Ga4AlSb5 (R3m) was studied in r2SCAN+rVV10, where its isochoric molar heat capacity at 50 K equals 88 J/(mol K), its isochoric molar heat capacity at 100 K equals 163 J/(mol K), its isochoric molar heat capacity at 200 K equals 219 J/(mol K), its isochoric molar heat capacity at 298 K equals 235 J/(mol K), its isochoric molar heat capacity at 600 K equals 246 J/(mol K) and its isochoric molar heat capacity at 1000 K equals 248 J/(mol K). SrIr6In6 (Immm) was studied in r2SCAN, where its energy above hull (E_hull) equals 46 meV atom⁻¹, its E_coh equals 4.78 eV per atom, its density of states at the Fermi level equals 0.73 per eV per atom, its band-structure Sommerfeld coefficient γ_band equals 22.4 mJ/(mol K²), its D_calc equals 13.13 g/cm^3 and its energy of formation including the spin-orbit interaction equals -0.249 eV per atom. Within r2SCAN+rVV10, WMo3Se4S4 (P3m1) is found to have an isochoric molar heat capacity at 50 K of 43 J/(mol K), an isochoric molar heat capacity at 100 K of 130 J/(mol K), an isochoric molar heat capacity at 200 K of 228 J/(mol K), an isochoric molar heat capacity at 298 K of 263 J/(mol K), an isochoric molar heat capacity at 600 K of 289 J/(mol K) and an isochoric molar heat capacity at 1000 K of 295 J/(mol K). Within r2SCAN, ScRuRhAl (F-43m) is found to have an energy above hull (E_hull) of 26 meV atom⁻¹, an E_coh of 5.74 eV per atom, a density of states at the Fermi level of 0.58 per eV per atom, a band-structure Sommerfeld coefficient γ_band of 5.44 mJ/(mol K²) and a D_calc of 7.76 g/cm^3. TiCo2P2 (P-3m1) was studied in PBEsol+DMFT, where its Sommerfeld coefficient equals 12.100 mJ/(mol K²). Mg12PdCu6 (Im-3) was studied in r2SCAN, where its energy above hull (E_hull) equals 91 meV atom⁻¹, its E_coh equals 2.61 eV per atom, its density of states at the Fermi level equals 0.26 per eV per atom, its band-structure Sommerfeld coefficient γ_band equals 11.6 mJ/(mol K²) and its D_calc equals 3.88 g/cm^3. Eu3Pt2 (R-3) was studied in r2SCAN, where its energy above hull (E_hull) equals 0.0 meV atom⁻¹, its E_coh equals 4.53 eV per atom, its density of states at the Fermi level equals 0.69 per eV per atom, its band-structure Sommerfeld coefficient γ_band equals 8.15 mJ/(mol K²), its D_calc equals 10.44 g/cm^3 and its energy of formation including the spin-orbit interaction equals -0.923 eV per atom. PuMnAl2 (Cmcm) was studied in r2SCAN, quasi-harmonic to first order, at constant pressure, with the electrons' part, if any, where its r2SCAN isobaric heat capacity at 300 K equals 96.0 J/(mol K).